Computed values

Bi₂La₆Mn in P6̄2m / r2SCAN+rVV10 / magnetisation 0.053 T / spin polarisation at Fermi level 9 %